{"formula": "Hg2Pd2O7", "sg": "#227", "xc": "DFT (r2SCAN)", "largest atomic magnetic moment [Bohr magnetons]": 0.34, "magnetic polarization J [T]": 0.13, "abs(P(EF)) [%]": 33, "energy of the lowest non-ferromagnetic order relative to the ferromagnetic state [meV per magnetic atom]": 28}
{"formula": "Sr16Ge15MoO48", "sg": "Fm-3m", "xc": "r²SCANh", "remark": "the magnetic order is undecided", "largest atomic magnetic moment [Bohr magnetons]": 1.04, "magnetic polarization J [T]": 0.03}
{"formula": "Cs2AuH2", "sg": "P4/mnc", "xc": "r²SCAN+rVV10", "remark": "the magnetic order is undecided", "largest atomic magnetic moment [Bohr magnetons]": 0.02, "magnetic polarization J [T]": 0.03, "abs(P(EF)) [%]": 27}
{"formula": "Lu9Fe5C9", "sg": "#11", "xc": "DFT (r2SCAN)", "remark": "the magnetic order is undecided", "largest atomic magnetic moment [Bohr magnetons]": 1.95, "magnetic polarization J [T]": 0.00, "abs(P(EF)) [%]": 0.00}
{"formula": "Ti4Te5", "sg": "#15", "xc": "r²SCAN+rVV10", "remark": "the magnetic order is undecided", "largest atomic magnetic moment [Bohr magnetons]": 1.19, "magnetic polarization J [T]": 0.12, "abs(P(EF)) [%]": 25, "energy of the lowest non-ferromagnetic order relative to the ferromagnetic state [meV per magnetic atom]": -5}
{"formula": "ZnNiMn3O8", "sg": "#166", "xc": "r²SCAN+U", "largest atomic magnetic moment [Bohr magnetons]": 2.70, "magnetic polarization J [T]": 0.58, "energy of the lowest non-ferromagnetic order relative to the ferromagnetic state [meV per magnetic atom]": -18}
{"formula": "Mn3Co3Ge2P", "sg": "P-62m", "xc": "DFT (r2SCAN)", "largest atomic magnetic moment [Bohr magnetons]": 3.38, "magnetic polarization J [T]": 1.24, "abs(P(EF)) [%]": 44, "energy of the lowest non-ferromagnetic order relative to the ferromagnetic state [meV per magnetic atom]": 79}
{"formula": "NiSbAsO4", "sg": "#26", "xc": "r²SCAN+U", "largest atomic magnetic moment [Bohr magnetons]": 1.69, "magnetic polarization J [T]": 0.00, "energy of the lowest non-ferromagnetic order relative to the ferromagnetic state [meV per magnetic atom]": -7}